- GeIrS (P21/c, no. 14): HSE calculated minimum direct energy gap 1.57 eV
- Sn2Zn2Sb3As (C2, no. 5), (20-1) surface: r²SCAN+rVV10 γ_surf 0.7 J m-2